Computed values

crystal & symmetry & theory & remark & result \\
\hline
ordered Zr$_{0.5}$Ti$_{0.5}$O$_{2}$ & C2/m & DFT-PBE & - & volume of the unit cell (24 atoms) 314.3 Å³ \\
C$_{2}$RuTa$_{3}$ & P6$_{3}$/mmc & MACE-MPA-0 (machine-learned potential) & - & volume of the unit cell 155.7 Å³; number of formula units Z 2 \\
GaRu$_{4}$Y$_{4}$ & C2/m & SevenNet-0 (machine-learned potential) & - & volume of the unit cell (Z = 2) 384.0 Å³; volume per atom 21.33 Å³ \\
Cd$_{5}$Se$_{4}$Te & I$\bar{4}$m2 & DFT (r2SCAN) & - & volume of the unit cell 602.1 Å³; number of formula units Z 2; volume per atom 30.11 Å³ \\
Ba$_{2}$AlTaO$_{6}$ (barium aluminum tantalate) & Fm$\bar{3}$m & hybrid DFT (HSE06) & - & volume of the unit cell (40 atoms) 503.7 Å³ \\
HNbS$_{2}$ & R3m & rVV10 & - & volume of the unit cell (hexagonal axes, Z = 3) 185.6 Å³ \\
ordered Sn$_{0.5}$Si$_{0.5}$O$_{2}$ & P2$_{1}$ & rigid-ion Morse (force field) & doubtful: it relaxed to a cell whose proportions differ from the given one's by over 8% & volume of the unit cell (12 atoms) 174.1 Å³ \\
CuY & Cmcm & DFT-PBEsol & - & volume of the unit cell 166.0 Å³; number of formula units Z 4; volume per atom 20.75 Å³ \\
MnFe6Ga6 & Immm & DFT (r2SCAN) & - & volume of the unit cell (26 atoms) 357.0 Å³; volume per atom 13.73 Å³ \\
BCo$_{2}$Pt & Cmcm & DFT (r2SCAN) & - & volume of the unit cell 168.5 Å³; number of atoms in the cell 16 \\
MgO$_{6}$SiY$_{2}$ & P2$_{1}$/c & DFT (r2SCAN) & - & volume of the unit cell 206.6 Å³; number of formula units Z 2; volume per atom 10.33 Å³ \\
Ga4LaYZn4 & Cmmm & SOGGA11 & - & volume of the unit cell (Z = 2) 402.8 Å³ \\
Heusler Co2FeSn & Fm-3m & r2SCAN+rVV10 & - & volume of the unit cell 209.7 Å³; number of atoms in the cell 16 \\
BrCl$_{5}$K$_{2}$S & I4mm & PET-MAD-S 1.6+D3(BJ) (machine-learned potential) & - & volume of the unit cell (Z = 2) 459.7 Å³ \\
CY$_{5}$ & R$\bar{3}$m & MACE-MPA-0 (machine-learned potential) & - & volume of the unit cell (hexagonal axes, Z = 3) 499.8 Å³; volume per atom 27.77 Å³ \\
Pt$_{2}$S$_{2}$Se$_{4}$Zr & C2/m & rVV10 & - & volume of the unit cell 407.6 Å³; number of formula units Z 2 \\
NiPd$_{2}$PtSi$_{4}$ & Pm & DFT-PBEsol & - & volume of the unit cell 224.0 Å³; number of atoms in the cell 16; volume per atom 14.00 Å³ \\
Si$_{3}$Y$_{2}$ & Immm & r2SCAN+rVV10 & - & volume of the unit cell 429.6 Å³; number of atoms in the cell 20 \\
YVNi4 & F-43m & PET-OMat-S (machine-learned potential) & not the ground state & volume of the unit cell (24 atoms) 331.8 Å³ \\
ordered GeS$_{0.5}$Te$_{0.5}$ & Cm & DFT-PBE & - & volume of the unit cell (8 atoms) 196.5 Å³; volume per atom 24.56 Å³ \\
gurimite (barium orthovanadate) & - & TM & - & volume of the unit cell (hexagonal axes, Z = 3) 611.9 Å³ \\
GaNi$_{4}$Pr & Cmmm & DFT (r2SCAN) & - & volume of the unit cell 172.9 Å³; number of atoms in the cell 12 \\
GaSiZr$_{6}$ & P$\bar{6}$m2 & PET-OMAD-S (machine-learned potential) & - & volume of the unit cell (Z = 1) 157.1 Å³ \\
ordered Mg$_{0.25}$Zn$_{0.75}$S & P$\bar{4}$3m & DFT (r2SCAN) & - & volume of the unit cell 162.4 Å³; number of atoms in the cell 8 \\
In$_{16}$O$_{48}$SbSc$_{15}$ & R3 & r2SCANh & - & volume of the unit cell (hexagonal axes, 240 atoms) 2930 Å³ \\
Mo$_{3}$Ta$_{5}$ & Cmmm & MS0 & - & volume of the unit cell (Z = 2) 266.9 Å³; volume per atom 16.68 Å³ \\
C$_{2}$NbTi & P6$_{3}$mc & DFT (LDA) & - & volume of the unit cell (Z = 2) 97.20 Å³; volume per atom 12.15 Å³ \\
ZnTe (zinc telluride) & - & PET-OMat-S (machine-learned potential) & - & volume of the unit cell 236.3 Å³; number of atoms in the cell 8 \\
ZrO$_{2}$ (zirconium(IV) oxide) & P4$_{2}$/nmc & revPBE & - & volume of the unit cell (Z = 2) 70.66 Å³ \\
Fe2In3 & P-3m1 & DFT (LDA) & - & volume of the unit cell 87.48 Å³; number of formula units Z 1 \\
Cl$_{6}$SiTl$_{2}$ & Fm$\bar{3}$m & DFT (r2SCAN) & - & volume of the unit cell (Z = 4) 917.3 Å³ \\
SSe$_{2}$Y$_{2}$ & R3m & HSE06+D3(BJ) & - & volume of the unit cell (hexagonal axes, 15 atoms) 388.2 Å³ \\